DFT results

V3Ni7 in C2/m by r2SCAN, harmonic, at constant volume → isochoric heat capacity at 298 K from r2SCAN harmonic lattice dynamics 228 J/(mol K)
cubic titanium vanadium nitride (Ti3VN4) in Pm-3m, #221 by r²SCAN → V(300 K) 9.49 Å³/atom, density at 300 K 5.48 g/cc, static bulk modulus 287 GPa, inverse compressibility at 0 K 280 GPa, inverse compressibility at 300 K 277 GPa, heat capacity at constant pressure (T = 300 K) 151.2 J/(mol K)
monoclinic CaRu2S2O4 in C2, #5 by PBEsol+DMFT → γ 16.434 mJ/(mol K²)
Ba2AuGa3Ge4 in P-4m2 by r²SCAN → E above hull 71 meV per atom, atomization energy per atom 3.60 eV atom⁻¹, electronic density of states at the Fermi level N(E_F) 0.33 per eV per atom, unenhanced Sommerfeld coefficient γ 7.7 mJ/(mol K²), crystallographic density D_x 7.07 g/cc, formation energy with SOC -0.447 eV atom⁻¹
trigonal CoCuIn3 intermetallic in P3m1, #156 by PBEsol+DMFT → γ 6.605 mJ/(mol K²)
Sc3Te2Se2 in C2/m, element: Sc by r2SCAN, harmonic, at constant volume → isochoric heat capacity at 298 K from r2SCAN harmonic lattice dynamics 166.6 J/(mol K)
Rb2Zn3S4 in Ibam by r²SCAN → Cv (T = 50 K) 81.0 J/(mol K), Cv (T = 100 K) 144.0 J/(mol K), Cv (T = 200 K) 194.4 J/(mol K), Cv (T = 298 K) 209.7 J/(mol K), Cv (T = 600 K) 220.5 J/(mol K), Cv (T = 1000 K) 223.2 J/(mol K)
rhombohedral magnesium indium nitride (MgIn2N2) in R-3m, #166 by r2SCAN, harmonic, at constant volume → isochoric heat capacity at 298 K from r2SCAN harmonic lattice dynamics 103.5 J/(mol K)